Simulation summary

Compound, Symmetry, System, Theory, Remark, Result
As2 Ge3 Te6, R-3m, -, r2SCAN+rVV10, "has imaginary modes; may be too low, without LO-TO splitting", highest phonon frequency ω_max 192 cm^-1
KVO2F2, P21/m, -, r2SCAN shifted to the HSE06 gap, -, "index of refraction at 27° to the a-axis for a wavelength of 589 nm 1.68; 589 nm refractive index for polarization 43° off the c-axis 1.92; n (E ∥ b, λ = 589 nm) 2.14"
As1 Li1 Mg1, F-43m, -, DFT (r2SCAN), -, elastic shear modulus 40.9 GPa; Young's modulus 96.7 GPa; ν 0.18; density 3.01 g/cm^3; hydrostatic bulk modulus 50.6 GPa; universal anisotropic index 0.00
O9 P3 Ru1, P-1, at 300 K, DFT (r2SCAN), -, "a-axis κph within one 100 nm crystallite 4.1 W/mK; intragranular κ_lat along the b axis (grain size 100 nm) 3.8 W/mK; single-grain lattice thermal conductivity κl (c axis, 100 nm grain) 3.9 W/mK"
Ga1 In1 O1 Y4, Cmcm, -, DFT (r2SCAN), -, real relative permittivity (n² − k²) at 633 nm -1.8; imaginary part of the dielectric function at 633 nm 15
Zr2MnAu, P4/mmm, -, DFT (r2SCAN), -, Zr–Mn nearest-neighbor distance 2.93 Å; Zr–Au nearest-neighbor distance 3.00 Å
F3 H4 N1 O1 Ti1, Pma2, -, DFT (r2SCAN), -, refractive index for light polarized along the a axis 2.070; nb 1.628; n (E ∥ c) 1.614
Co1 Np1 O5 Sr1, C2/c, -, r2SCAN+U, -, site-projected magnetic moment of Co 2.45 Bohr magnetons; site-projected magnetic moment of Np 1.06 Bohr magnetons